Calculated properties

Crystal	Space group	Functional	Cell volume V [Å³]	Number of formula units Z
CsNaCdS2	I-4m2, #119	DFT (r2SCAN)	281.1	2